Rb3MgCl5 (rubidium magnesium chloride) (I4/mcm); r2SCAN+rVV10; electron effective mass in the ab plane: 0.42 m_e; electron effective mass me* along the c direction: 0.41 m_e
RbNa2CuO2 (I4mm); HSE06; computed lowest direct bandgap: 3.75 eV; computed energy gap including spin-orbit interaction: 3.24 eV
RbCr3S5 (rubidium chromium sulfide) (C2/m); r²SCAN; E above hull: 0.0 meV per atom; atomisation energy per atom: 4.07 eV/atom; ρ: 3.78 g/cc
Bi2ZnVO6 (bismuth zinc vanadium oxide) (Cm); r2SCAN+U; computed energy band gap: 1.44 eV
CoHC5O4 (C2/m); r²SCAN; modulus of the hydrogen nuclear quadrupole coupling e²Qq/h: 0.197 MHz; highest-frequency H NQR line: 0.150 MHz
Y-Au-Al compound Y2Au6Al3 (R-3c); r²SCAN; interband contribution to ε2 at 0.5 eV: 67; interband contribution to ε2 at 0.75 eV: 67; interband contribution to ε2 at 1 eV: 49; interband contribution to ε2 at 1.25 eV: 32; interband contribution to ε2 at 1.5 eV: 22; interband contribution to ε2 at 2 eV: 15
HoNiSi2 (holmium nickel silicide) (Cmcm); r²SCAN; a-axis plasma energy: 5.1 eV; plasma frequency along the b axis: 3.9 eV; Drude plasma energy ħω_p in the c direction: 5.4 eV
Cu2HgSiTeS3 (Cm); r²SCAN; number of electrons in occupied 3d states per Cu atom: 9.8; occupied Cu 3d band center relative to the valence band maximum: -1.86 eV; number of electrons in occupied 5d states per Hg atom: 10; occupied Hg 5d band center relative to the valence band maximum: -7.35 eV; number of electrons in occupied 3p states per Si atom: 2.3; number of electrons in occupied 5s states per Te atom: 1.8
NiIrF6 (nickel iridium fluoride) (R-3); r2SCAN+U; elastic stiffness C15: 1.4 GPa
Gd4Ga2O9 (gadolinium gallium oxide) (P21/c), 600 K; r²SCAN; cubic anharmonicity of the forces at classical thermal amplitudes as a percentage of the harmonic term: 22; percentage contribution of four-phonon processes to the scattering of heat-carrying phonons: 15; off-diagonal contribution to lattice thermal conductivity in percent: 42
Ti3Ni2Si4 (titanium nickel silicide) (C2/m); r²SCAN; bulk modulus K: 165 GPa
Ta3Ru5B2 (tantalum ruthenium boride) (P4/mbm), conduction electrons; HSE06 + SOC; peak τ-scaled power factor σS²/τ at 300 K: 0.56 ×10¹⁰ W/(m K² s); peak τ-scaled power factor σS²/τ at 600 K: 1.4 ×10¹⁰ W/(m K² s); peak τ-scaled power factor σS²/τ at 900 K: 1.6 ×10¹⁰ W/(m K² s)
Rb4VSe4 (rubidium vanadium selenide) (P42/nmc); r2SCAN+rVV10; E_f: -1.27 eV/atom
Ta-Ga compound Ta5Ga3 (I4/mcm); r²SCAN; reflectivity at 450 nm: 51 %; reflectivity at 550 nm: 49 %; reflectivity at 633 nm: 52 %; reflectivity at 650 nm: 52 %
TiNbO4 (titanium niobium oxide) (P21/c); r2SCAN+U; G: 97.8 GPa; tensile modulus: 254 GPa; Poisson's ratio: 0.30; ρ: 4.96 g/cc; bulk modulus: 212 GPa; elastic anisotropy index Aᵁ: 1.4
Rb2Cd2Te2S (C2/m); r2SCAN+rVV10; electric field gradient Vzz at Te: -13.5 ×10²¹ V/m²; Te quadrupolar asymmetry parameter ηQ: 0.61; electric field gradient Vzz at S: 13.5 ×10²¹ V/m²; S quadrupolar asymmetry parameter ηQ: 0.06; modulus of the sulfur nuclear quadrupole coupling e²Qq/h: 22.6 MHz; highest-frequency S NQR line: 11.3 MHz